MACE-MPA-0 (machine-learned potential) run on hexagonal As1 Ti1 W1 (space group P-62m, No. 189) finished: elastic constant C44 = 77.91 GPa, VRH Poisson's ratio = 0.362, longitudinal sound velocity vl (polycrystalline) = 5.377 km s⁻¹, polycrystalline transverse sound velocity = 2.503 km s⁻¹, Debye temperature from elastic constants = 335.6 K
r2SCAN+U run on rhombohedral Fe1 O3 V1 (space group R-3, No. 148) finished: ρ = 5.07 g/cm³, signed distance to the hull of all other phases (positive above) = -1 meV/atom
HSE06 run on amorphous indium-gallium-zinc-oxygen (14.3 at.% In, 14.3 at.% Ga, 14.3 at.% Zn and 57.1 at.% O), Mg replacing Zn (remark: this method missed its lab check; a learned potential made the glass; only 3 of 6 sites gave a value) finished: site-to-site standard deviation of the vertical transition level (+1 → 0) relative to the valence band maximum = 0.20 eV
r2SCAN+rVV10 run on monoclinic Be1 Cl4 Cs1 Rb1 (space group P21/m, No. 11) finished: E_hull = 6 meV/atom, cohesive energy of the solid = 3.69 eV atom⁻¹, ρ = 3.08 g/cm³